| compound | space group | lab value | functional | result |
|---|---|---|---|---|
| ZnBeTe₂ | Pmc2₁ | - | r2SCAN+rVV10 | spontaneous polarization 54.9 μC cm⁻²; barrier height for polarisation switching, upper bound 251 meV per atom; upper bound to the double-well depth of the polar distortion 251 meV per atom; upper bound on the ideal switching field 40.9 MV/cm; energy of the nonpolar reference structure relative to the polar phase 251 meV per atom |
| SbSBr | Pnma | SbSBr (ferroelectric phase II): spontaneous polarisation 7.5 μC/cm² (approximate) | r2SCAN+rVV10 | spontaneous polarization 0.0 μC cm⁻² |
| Sr₆Nb₂O₁₁ | P1 | - | r2SCAN meta-GGA | spontaneous polarization 9.4 μC cm⁻²; barrier height for polarisation switching, upper bound 35.9 meV per atom; upper bound to the double-well depth of the polar distortion -2.3 meV per atom; upper bound on the ideal switching field 153 MV/cm; energy of the nonpolar reference structure relative to the polar phase -2.3 meV per atom |
| LaTi(PO₄)₂ | C2 | - | r2SCAN+U | spontaneous polarization 13.1 μC cm⁻²; barrier height for polarisation switching, upper bound 3.6 meV per atom |
| Bi2FeGaO6 | Cm | - | r2SCAN+U | spontaneous polarization 155 μC cm⁻²; barrier height for polarisation switching, upper bound 204 meV per atom; upper bound to the double-well depth of the polar distortion 204 meV per atom; upper bound on the ideal switching field 31.2 MV/cm; energy of the nonpolar reference structure relative to the polar phase 204 meV per atom |
| AgTe2F11 | Ima2 | - | r2SCAN meta-GGA | spontaneous polarization 21.9 μC cm⁻²; barrier height for polarisation switching, upper bound 67.8 meV per atom; upper bound to the double-well depth of the polar distortion 67.8 meV per atom; energy of the nonpolar reference structure relative to the polar phase 67.8 meV per atom |
| YTaO4 | Cmc21 | - | r2SCAN meta-GGA | spontaneous polarization 45.3 μC cm⁻²; barrier height for polarisation switching, upper bound 24.2 meV per atom; upper bound to the double-well depth of the polar distortion 24.2 meV per atom; upper bound on the ideal switching field 10.0 MV/cm; energy of the nonpolar reference structure relative to the polar phase 24.2 meV per atom |